First-principles data

According to DFT-PBE, rhombohedral Y₃ScO₆ (R3) has a volume of the unit cell (hexagonal axes) of 419.2 Å³ and a number of atoms in the cell of 30. According to MACE-MPA-0 (machine-learned potential), HfAuAl (Amm2) has a volume of the unit cell (Z = 2) of 109.2 Å³ and a volume per atom of 18.20 Å³. At the SevenNet-0 (machine-learned potential) level, cubic Sr₂ScRuO₆ (Fm3̄m) (remark: not the ground state) shows a volume of the unit cell (Z = 4) of 525.1 Å³. At the rev-vdW-DF2 level, orthorhombic CsRbPdBr₅F (Imm2) shows a volume of the unit cell (Z = 2) of 564.1 Å³ and a volume per atom of 31.34 Å³. According to DFT (LDA), orthorhombic HfTaNb₂N₄ (Pmm2) has a volume of the unit cell of 83.82 Å³, a number of atoms in the cell of 8 and a volume per atom of 10.48 Å³. According to DFT-PBEsol, Nowotny–Juza LiZnAs has a volume of the unit cell (Z = 4) of 203.4 Å³. At the r2SCAN+rVV10 level, Pb2Nb2O7 (Cmc21) shows a volume of the unit cell (44 atoms) of 615.6 Å³. At the DFT-r2SCAN level, CaY6Nb6O18 (R-3) shows a volume of the unit cell (hexagonal axes) of 1317 Å³ and a number of atoms in the cell of 93.